DFT results

1. MgAs$_2$O$_6$ (#162): G0W0 from r2SCAN bandgap calculated with G0W0 6.26 eV
2. CdSnN$_2$ (#166): HSE06 computed lowest direct bandgap 1.073 eV
3. Ba$_3$V$_2$S$_7$ (#173): r2SCAN+rVV10 shifted to the HSE06 gap computed absorption onset relative to the band gap 0.02 eV, optical absorption edge at 10 μm⁻¹ (direct transitions only) 1.73 eV, ideal PCE at 0.5 μm absorber thickness (direct transitions only) 26.9 %
4. C$_{20}$H$_{18}$N$_2$O$_6$ (#2): r2SCAN+rVV10 energy above the hull (EAH) 222 meV/atom, E$_{coh}$ per atom 5.11 eV per atom, mass density 1.56 g/cm^3